{"formula": "Y5Pd4Au", "sg": "No. 123", "xc": "r²SCAN", "optical dielectric constant (real part, 633 nm)": -6.1, "ε_2 at 633 nm": 6.8}
{"formula": "CaMgVF6", "sg": "P-31c", "xc": "r²SCAN+U", "magnetization [T]": 0.30}